Calculated properties

formula, space group, functional, Drude plasma frequency [eV], Fermi velocity vF (rms) [×10⁵ m/s], ρλ [×10⁻¹⁶ Ω m²], minimum unscreened plasma frequency [eV], "ωp,max [eV]", ρλ product along the best axis [×10⁻¹⁶ Ω m²]
Mg2Au, P-62m, DFT-r2SCAN, 5.70, 8.83, 14.1, 5.53, 6.04, 13.6
ordered Zr₀.₅Ti₀.₅Ir, "P4/mmm, #123", DFT-r2SCAN, 4.93, 4.83, 10.9, 4.88, 5.01, 9.59